Calculated properties

With r2SCAN meta-GGA, we obtain for the thorium cobalt antimonide Th3Co3Sb4 (I-43d) a volume of the unit cell (Z = 4) of 894.8 Å³.
Calculations on Cu2MgSiSe2S2 (Pmn21) with r²SCAN+rVV10 yield a volume of the unit cell (Z = 2) of 319.4 Å³.
Calculations on GeSe (Pnma) with r²SCAN+rVV10 yield a volume of the unit cell of 570.7 Å³ and a number of formula units Z of 12.
Calculations on the V-Mn-Fe compound V5Mn7Fe4 (P-43m) with r2SCAN meta-GGA yield a volume of the unit cell (16 atoms) of 215.2 Å³ and a volume per atom of 13.45 Å³.
With r2SCAN meta-GGA, we obtain for LiYOSe (P4/nmm) a volume of the unit cell (8 atoms) of 135.4 Å³ and a volume per atom of 16.92 Å³.
With SevenNet-l3i5 (machine-learned potential), we obtain for the barium gold germanide BaAuGe3 (I4mm) a volume of the unit cell of 236.5 Å³ and a number of formula units Z of 2.
Calculations on SrPd8Cu4 (I4/mmm) with r2SCAN meta-GGA yield a volume of the unit cell (Z = 2) of 396.5 Å³.
Calculations on GeSi4C5 (I-4m2) with PET-MAD-S 1.6 (machine-learned potential) yield a volume of the unit cell of 213.1 Å³ and a number of formula units Z of 2.
Calculations on the scandium aluminum gallium arsenide Sc2AlGa3As6 (P31m) with DFT (PBEsol) yield a volume of the unit cell of 294.6 Å³ and a number of formula units Z of 1.
With r²SCAN+rVV10, we obtain for TeCl4 (C2/c) a volume of the unit cell (Z = 16) of 2333 Å³ and a volume per atom of 29.16 Å³.
With r²SCAN+U+rVV10, we obtain for the potassium molybdenum bromide K3Mo2Br9 (P63/m) a volume of the unit cell (Z = 2) of 876.1 Å³.
Calculations on Sc2Ti2O7 (Fd-3m) with r2SCAN meta-GGA yield a volume of the unit cell of 946.2 Å³, a number of atoms in the cell of 88 and a volume per atom of 10.75 Å³.